Q: What does r2SCAN with the gap of HSE06, with independent particles give for orthorhombic Mg2ZnSeS2 in Cmc2_1, orthorhombic?
A: The film k at 532 nm is 0.00 and the film refractive index at 532 nm is 2.22.

Task: estimate the r2SCAN+rVV10 with HSE06 band edges result for a H interstitial defect in trigonal ordered Cd0.5Zn0.5Te in P3m1, trigonal.
Answer: E_ZPL (electron capture, initial charge 0) 1.10 eV and relaxation energy for electron capture in charge state 0 1.26 eV

Task: estimate the r2SCAN meta-GGA result for a neutral N-site vacancy in rhombohedral ScTi2N2 in R-3m, rhombohedral.
Answer: change in net magnetic moment per vacancy 0.00 μB

Task: estimate the HSE06 hybrid DFT result for monoclinic Rb2CaV2O7 in P2_1/c, monoclinic.
Answer: theoretical lowest direct bandgap 5.16 eV and theoretical band gap in the presence of spin-orbit coupling 5.15 eV

Task: estimate the r2SCAN meta-GGA result for tetragonal Sr3Sn4Sb in I4/mcm, tetragonal.
Answer: DOS at EF 0.54 per eV per atom

Task: estimate the HSE06 hybrid DFT result for orthorhombic Rb3TaS4 in Pnma, orthorhombic.
Answer: electronic part of the relative permittivity (εel) 3.39, refr. index 1.84, birefringence 0.021, sub-gap reflectivity R 0.088 and αe 26.7 Å³ per formula unit

Q: What does HSE06 hybrid DFT give for rhombohedral Na2InBiI6 in R3, rhombohedral?
A: The lattice parameter a is 8.118 Å, the unit cell dimension c is 22.46 Å, the calculated density is 4.397 g/cm3, the mean nearest-neighbour distance is 3.152 Å, the minimum first-shell coordination distance d_min of In is 3.416 Å and the maximum first-shell bond length around indium is 3.495 Å.

Q: What does r2SCAN+U give for orthorhombic Bi3CoO7 in Ama2, orthorhombic (600 K)?
A: The median mean free path of heat carriers is 11 nm, the κ-weighted median phonon speed is 2.1 km s⁻¹ and the median phonon scattering time for heat-carrying modes is 4.5 ps.

Task: estimate the r2SCAN meta-GGA result for RbWF6 in R-3.
Answer: rigidity modulus 9 GPa and E-modulus 23 GPa

Q: What does derived from AFQMC on cohesion (with the RPA's size correction) give for tetragonal LiCu2AsS4 in I-42m, tetragonal?
A: The correlation contribution to E_coh is 1.85 eV per atom.

Task: estimate the r2SCAN meta-GGA result for monoclinic Na2UTiSe4 in P2/m, monoclinic.
Answer: atomic volume 24 Å³/atom

Task: estimate the r2SCAN meta-GGA result for cubic V3Co20B6 in Fm-3m, cubic.
Answer: high-frequency edge of the phonon DOS 594 1/cm, phonon band center 288 1/cm, Debye temperature θD from the average phonon frequency 553 K, largest gap in the phonon spectrum 129 1/cm, zero-point energy (ZPE) 53.6 meV atom⁻¹ and specific heat cv at 298 K 0.434 kJ/(kg K)

Q: What does r2SCAN meta-GGA give for orthorhombic SrPt2Au10 in Fmmm, orthorhombic?
A: The DOS at EF is 0.27 per eV per atom.

Q: What does r2SCAN+rVV10 give for orthorhombic GdSeI in Pmmn, orthorhombic?
A: The effective mass of electrons is 5.50 mₑ.

Q: What does r2SCAN meta-GGA give for orthorhombic Ba2SrAlSi2 in Ibam, orthorhombic?
A: The E_f is -0.4 eV per atom.

Task: estimate the r2SCAN+U result for In2AlCrO6 in R3.
Answer: Nv at 300 K 2.7e+20 per cm³, ΔE to next VB (same spin) 0.10 eV and energy offset to the valence-band maximum of the other spin channel 0.99 eV

Task: estimate the r2SCAN meta-GGA result for hexagonal Sc2CoNi3 in P6_3/mmc, hexagonal.
Answer: shortest Co–Ni distance 2.42 Å and shortest Sc–Ni distance 2.82 Å

Q: What does r2SCAN meta-GGA give for BaSn in I41/amd?
A: The Sn–Sn nearest-neighbor distance is 3.07 Å and the shortest Ba–Sn distance is 3.61 Å.

Task: estimate the r2SCAN+rVV10 result for Cs2PdSb2 in Cmcm.
Answer: Pugh's ductility index (B/G) 2.17, longitudinal speed of sound 2.39 km s⁻¹, transverse wave speed cT 1.28 km s⁻¹, Debye sound velocity vD 1.43 km s⁻¹, Debye temperature 126 K and κL,min 0.24 W/(m K)

Q: What does r2SCAN meta-GGA give for tetragonal La2Au3InAl4 in P-4m2, tetragonal?
A: The unscreened Drude ħω_p is 4.61 eV, the lowest unscreened intraband plasma energy over electric-field directions is 3.15 eV, the lowest plasmon energy is 12.76 eV, the αs (opaque sample) is 43 %, the T_vis of a 10 nm film is 25 % and the energy width ΔE of the hyperbolic window is 0.00 eV.

Task: estimate the r2SCAN+rVV10 result for amorphous AgGeAsSe (atomic ratio Ag:Ge:As:Se = 21:9:23:47) (remark: a learned potential made the glass; this method failed its lab check; its conductivities tend to be low).
Answer: Allen-Feldman thermal conductivity at 100 K 0.171 W/(m K), Allen-Feldman thermal conductivity at 150 K 0.181 W/(m K), Allen-Feldman thermal conductivity at 200 K 0.185 W/(m K), Allen-Feldman thermal conductivity at 250 K 0.187 W/(m K), Allen-Feldman thermal conductivity at 400 K 0.190 W/(m K) and Allen-Feldman thermal conductivity at 500 K 0.190 W/(m K)

Task: estimate the r2SCAN meta-GGA result for monoclinic RbCoNbS3 in P2_1/m, monoclinic.
Answer: sulfur 3p band centre (filled states only, Fermi level at zero) -4.04 eV

Task: estimate the HSE06 hybrid DFT result for orthorhombic LaYPtRh in Amm2, orthorhombic.
Answer: E_f -1.1 eV per atom

Q: What does HSE06+D3 give for a 2D sheet of orthorhombic MgSn2O3 in Pmmn, orthorhombic (layer number N = 1)?
A: The energy of cleavage is 0.3 J/m².